Computed values

## YAgTa2Te6 (space group P-1)
r2SCAN+rVV10 results
unit cell volume (60 atoms): 1689 Å³

## Ga3PAsSb (space group P3m1)
DFT-PBEsol results
unit cell volume (6 atoms): 142.1 Å³